Crystal; Method; Remark; Calculated smallest direct gap [eV]; observed
costibite cobalt antimony sulfide; HSE06 hybrid DFT; doubtful; 1.208; CoSbS (pararammelsbergite type, Pbca): band gap 0.5 eV (thermal gap, from data above 600 K, resistivity vs temperature)